Formula	Space group	System	Method	Remark	Result
SnCuCsS3	#124	Ni substituting for Cu	the study of a defect (r2SCAN, along one configuration coordinate)	-	room-temperature linewidth of the acceptor emission band 0.32 eV; Huang-Rhys factor of the defect 13.6
wurtzite ZnO	P63mc	Y on Zn's site, in the growth that favours it most	r2SCAN with HSE06 band edges	further charges may be stable	charge-state +1 formation energy (EF at the VB maximum) -1.47 eV; charge-state 0 formation energy (EF at the VB maximum) 1.02 eV
V2CoMg2O8	#64	absolute temperature 300 K	r2SCAN+U	-	upper cut-off frequency enclosing 50% of the integrated spectral thermal conductivity κ(ω) for 100 nm grains 97 cm⁻¹; upper cut-off frequency enclosing 90% of the integrated spectral thermal conductivity κ(ω) for 100 nm grains 246 cm⁻¹
BaSBr	C2/m	-	PET-MAD-S 1.6 (machine-learned potential)	without LO-TO splitting	highest optical phonon frequency at Γ 457 cm⁻¹